Simulation summary

## SmS₂ [No. 14]
hybrid DFT (HSE06) results
remark: other calculations of this phase find no net moment
total magnetic moment: 5.00 μB per formula unit